Calculated properties

According to r²SCAN+D4, Sb2HCl5 (Pm) has a unit cell volume of 231.1 Å³ and a number of atoms in the cell of 8.
At the r²SCAN level, triclinic Nb4Tc2O15 (niobium technetium oxide) (P-1) shows a unit cell volume of 495.2 Å³, a number of atoms in the cell of 42 and a volume per atom of 11.79 Å³.
According to r²SCAN+D4, rhombohedral CuNbBr6 (copper niobium bromide) (R-3) has a unit cell volume (hexagonal axes, Z = 3) of 631.7 Å³.
According to PET-OMat-S+D3(BJ) (machine-learned potential), zinc-blende BeSe has a unit cell volume (Z = 4) of 133.4 Å³.